Calculated properties

Calculations on SrV$_{4}$O$_{9}$ (space group No. 85) (at 300 kelvin) with r2SCAN+U yield a 50% thermal conductivity accumulation frequency of 59 cm⁻¹ and a 90% thermal conductivity accumulation frequency of 253 cm⁻¹.